1. monoclinic NiWSe4 in P2/c, under uniaxial strain of -0.75% in the [100] direction: DFT-HSE06 theoretical electronic band gap 0.00 eV